First-principles data

## S2Sc2Si2SrY in Pmmn
r2SCAN results
unit cell volume: 335.8 Å³
number of atoms in the cell: 16

## Ir7Ti2 in Fmmm
r2SCAN results
unit cell volume (Z = 4): 546.6 Å³

## PbCd5S2Se4 in Cm
r2SCAN results
volume of the conventional unit cell: 698.8 Å³
number of formula units Z: 2
volume per atom: 29.12 Å³

## AuCsTe3U in Cmcm
r2SCAN+rVV10 results
cell volume V (Z = 4): 842.6 Å³

## O5TaV in C2/c
r2SCAN results
unit-cell volume (Z = 4): 400.9 Å³

## HfSSe in P-3m1
PBE+D3(BJ) results
remark: doubtful
cell volume (6 atoms): 137.1 Å³

## Ge2Se3 in R-3m
vdW-DF-cx results
conventional cell volume (hexagonal axes): 326.1 Å³
number of formula units Z: 3

## Se2TeZn3 in P-3m1
r2SCAN results
cell volume V (Z = 1): 122.0 Å³

## BeMgS3Zn in Pna2_1
r2SCAN+rVV10 results
volume of the conventional unit cell: 888.0 Å³
number of formula units Z: 8

## CCsP in R3m
TM results
conventional cell volume (hexagonal axes): 355.7 Å³
number of formula units Z: 3
volume per atom: 39.53 Å³

## germanium diselenide in P-3m1
PBE+D3(BJ) results
cell volume V (Z = 1): 66.76 Å³

## Pd2Si3 in P6_3/mmc
PET-OMat-S (machine-learned potential) results
conventional cell volume (10 atoms): 161.2 Å³
volume per atom: 16.12 Å³